r2SCAN run on Th2HfSi2 in P4/mbm finished: conventional cell volume = 234.1 Å³, number of formula units Z = 2